At the hybrid DFT (HSE06) level, a neutral Cd self-interstitial (Cd_i) in hexagonal Cd3SSe2 in #186 (48 atoms per supercell) (remark: doubtful) shows a calculated widest gap near the Fermi level of 0.756 eV. At the DFT (r2SCAN) level, tetragonal Rh2NiCo in #123 shows an electrons per atom (filled shells, Co 3d) of 7.6, a band centre from the Fermi level (filled shells, Co 3d) of -3.08 eV, an electrons per atom (filled shells, Ni 3d) of 8.7, a band centre from the Fermi level (filled shells, Ni 3d) of -2.06 eV, an electrons per atom (filled shells, Rh 4d) of 8.3 and a band centre from the Fermi level (filled shells, Rh 4d) of -2.93 eV. In the lab, ZnCl2 (I-42d) shows a refractive index of 1.687 (α, at 589 nm, lower of two principal indices). At the HSE06+BSE level, ZnCl2 in I-42d shows a binding energy of the lowest direct exciton of 0.674 eV, an energy of the lowest bright exciton of 4.791 eV and a refractive index at 589 nm with excitons of 1.877. At the DFT (r2SCAN) level, a random substitutional alloy of Cu2ZnGe0.375Sn0.625S4 in #121 shows a volume of 19 Å³/atom. At the DFT (r2SCAN) level, orthorhombic CuPd5 in #65 ((001) biaxial strain, ε = -0.75%) shows a lattice constant a of 3.837 Å, a lattice constant b of 11.55 Å, a lattice constant c of 3.897 Å, a density of 11.46 g/cm³, a mean distance to the nearest neighbour of 2.690 Å and a shortest distance from Cu to its first shell of neighbours of 2.681 Å. According to r2SCAN+rVV10, monoclinic C11H21NO7 in #4 has an electron mass (along b) of 5.2 m_e and an electron mass (along a) of 21 m_e. At the DFT (r2SCAN) level, orthorhombic Sn2Rh in #64 shows a states at the Fermi level of 0.29 per eV per atom. According to DFT (r2SCAN), tetragonal La2O in #123 has a width of hyperbolic range of 0.00 eV and a mean interband ε2 from 800 to 2500 nm of 36.